Simulation summary

r2SCAN meta-GGA predicts that AcPaNi2Si2 in P-3m1 has an interband part of Im ε(ω) at a photon energy of 0.5 eV of 52, an interband part of Im ε(ω) at a photon energy of 0.75 eV of 36, an interband part of Im ε(ω) at a photon energy of 1 eV of 30, an interband part of Im ε(ω) at a photon energy of 1.25 eV of 23, an interband part of Im ε(ω) at a photon energy of 1.5 eV of 22 and an interband part of Im ε(ω) at a photon energy of 2 eV of 21. r²SCAN+rVV10 gives BaIn2Bi in P4/mmm an interband part of Im ε(ω) at a photon energy of 3 eV of 7.5 and an interband part of Im ε(ω) at a photon energy of 5 eV of 4.5. r2SCAN meta-GGA predicts that Sc4Pt2Sn in P63/mmc has an interband part of Im ε(ω) at a photon energy of 0.5 eV of 70, an interband part of Im ε(ω) at a photon energy of 0.75 eV of 64, an interband part of Im ε(ω) at a photon energy of 1 eV of 48, an interband part of Im ε(ω) at a photon energy of 1.25 eV of 27, an interband part of Im ε(ω) at a photon energy of 1.5 eV of 19 and an interband part of Im ε(ω) at a photon energy of 2 eV of 12. r2SCAN meta-GGA predicts that Ba2Au4In3Sb in P-4m2 has an interband part of Im ε(ω) at a photon energy of 3 eV of 7.2 and an interband part of Im ε(ω) at a photon energy of 5 eV of 5.9.